formula, symmetry, system, functional, remark, result
hexagonal GaN, -, Fe_Ga-Mg_Ga, HSE06, -, binding energy (positive if they attract) (Fermi level at the valence band's top) 0.47 eV; binding energy (positive if they attract) (Fermi level at mid-gap) 0.04 eV; binding energy (positive if they attract) (Fermi level at the conduction band's bottom) -0.40 eV; binding energy (positive if they attract) (between neutral defects) 0.47 eV
rutile (TiO2), -, Al_Ti-Vac_O, HSE06, sensitive to the host's soft mode, binding energy (positive if they attract) (Al_Ti(0) + v_O(+2) → Al_Ti–v_O(+2)) 0.23 eV; binding energy (positive if they attract) (Al_Ti(-1) + v_O(+2) → Al_Ti–v_O(+1)) 0.15 eV; binding energy (positive if they attract) (Al_Ti(-1) + v_O(+1) → Al_Ti–v_O(0)) 0.03 eV
CuAu-I ordered In0.5Ga0.5As, "P-4m2, No. 115", "S_As-Te_As, an ordered alloy", HSE06, -, binding energy (positive if they attract) (Fermi level at the valence band's top) -0.24 eV; binding energy (positive if they attract) (Fermi level at mid-gap) -0.24 eV; binding energy (positive if they attract) (Fermi level at the conduction band's bottom) -0.24 eV; binding energy (positive if they attract) (between neutral defects) -0.24 eV
α-quartz SiO2, "P3_221, No. 154", S_O-Zr_Si, HSE06, some electrons of S_O–Zr_Si(-2) may be the host's own, binding energy (positive if they attract) (S_O(0) + Zr_Si(-1) + e⁻ → S_O–Zr_Si(-2)) 1.28 eV
ZrSiO4, I41/amd, Al on Si's site next to P on Si's site, PBE0, -, binding energy (positive if they attract) (Al_Si(0) + P_Si(+1) → Al_Si–P_Si(+1)) 0.05 eV; binding energy (positive if they attract) (Al_Si(-1) + P_Si(+1) → Al_Si–P_Si(0)) 0.26 eV; binding energy (positive if they attract) (Al_Si(-1) + P_Si(-1) → Al_Si–P_Si(-2)) -0.17 eV
zinc-blende InP, -, C_P-C_P, HSE06, the host may rearrange around C_P–C_P(0), binding energy (positive if they attract) (between neutral defects) 1.19 eV
HfSiO4, "I4_1/amd, No. 141", Vac_Hf-Vac_O, r²SCAN, -, binding energy (positive if they attract) (v_Hf(-2) + v_O(+2) → v_Hf–v_O(0)) 2.94 eV
monoclinic HfO2, "P2_1/c, No. 14", Lu_Hf-Ta_Hf, r²SCAN, -, binding energy (positive if they attract) (Lu_Hf(-1) + Ta_Hf(+1) → Lu_Hf–Ta_Hf(0)) 0.29 eV; binding energy (positive if they attract) (Lu_Hf(-1) + Ta_Hf(0) → Lu_Hf–Ta_Hf(-1)) 0.08 eV; binding energy (positive if they attract) (Lu_Hf(-1) + Ta_Hf(-1) → Lu_Hf–Ta_Hf(-2)) -0.13 eV
sphalerite-type CdTe, -, Br_Te-Vac_Cd, r²SCAN, -, binding energy (positive if they attract) (Br_Te(+1) + v_Cd(-2) → Br_Te–v_Cd(-1)) 0.95 eV
4H-SiC, -, F_C-F_i, r²SCAN, -, binding energy (positive if they attract) (F_C(+3) + F_i(-1) → F_C–F_i(+2)) 4.97 eV; binding energy (positive if they attract) (F_C(+2) + F_i(-1) → F_C–F_i(+1)) 3.90 eV; binding energy (positive if they attract) (F_C(+1) + F_i(-1) → F_C–F_i(0)) 2.32 eV
α-Al2O3, "R-3c, No. 167", C_Al-Ga_Al, PBE0, -, binding energy (positive if they attract) (C_Al(+3) + Ga_Al(0) → C_Al–Ga_Al(+3)) 0.21 eV; binding energy (positive if they attract) (C_Al(+2) + Ga_Al(0) → C_Al–Ga_Al(+2)) 0.23 eV; binding energy (positive if they attract) (C_Al(+1) + Ga_Al(0) → C_Al–Ga_Al(+1)) 0.17 eV
α-SnO, "P4/nmm, No. 129", Ga_Sn-H_i, HSE06, -, binding energy (positive if they attract) (Ga_Sn(-1) + H_i(+1) → Ga_Sn–H_i(0)) 1.95 eV
hexagonal La2O3, -, Vac_O-Vac_O, r²SCAN, -, binding energy (positive if they attract) (v_O(+1) + v_O(+2) → v_O–v_O(+3)) -0.20 eV; binding energy (positive if they attract) (v_O(+1) + v_O(+1) → v_O–v_O(+2)) -0.15 eV; binding energy (positive if they attract) (v_O(0) + v_O(+1) → v_O–v_O(+1)) 0.09 eV; binding energy (positive if they attract) (v_O(0) + v_O(0) → v_O–v_O(0)) -0.25 eV
fluorite CaF2, -, La_Ca-O_F, r²SCAN, the host may rearrange around La_Ca–O_F(-2); the host may rearrange around La_Ca(-1), binding energy (positive if they attract) (La_Ca(-1) + O_F(-1) → La_Ca–O_F(-2)) 0.08 eV
zinc-blende AlAs, "F-43m, No. 216", Te_As-Te_As, r²SCAN, -, binding energy (positive if they attract) (Te_As(+1) + Te_As(+1) → Te_As–Te_As(+2)) -0.36 eV
cubic Sc2O3, "Ia-3, No. 206", Zr_Sc-Vac_Sc, PBE0, the host may rearrange around Zr_Sc–v_Sc(+2); the host may rearrange around v_Sc(+1), binding energy (positive if they attract) (Zr_Sc(+1) + v_Sc(+1) → Zr_Sc–v_Sc(+2)) 0.17 eV